Calculated properties

amorphous Hf71La23Al6 oxynitride with 36% N was studied in r2SCAN with HSE06's shift (remark: a learned potential made the glass), where its theoretical Tauc optical gap equals 3.586 eV and its real part of the refractive index at 633 nm equals 2.311.

Within r2SCAN with HSE06's shift, a-Si0.74Zr0.21Al0.05O1.975 (remark: a learned potential made the glass) is found to have a theoretical Tauc optical gap of 5.956 eV and a real part of the refractive index at 633 nm of 1.620.

Within r2SCAN with HSE06's shift, a-Nb0.51Ta0.17Ti0.12Te0.2O2.34 (remark: a learned potential made the glass) is found to have a theoretical Tauc optical gap of 3.842 eV and a real part of the refractive index at 633 nm of 2.180.

a-S32Si29Te39 was studied in r2SCAN with HSE06's shift (remark: a learned potential made the glass; this method failed a lab check: Tauc gap, between like materials), where its theoretical Tauc optical gap equals 1.382 eV.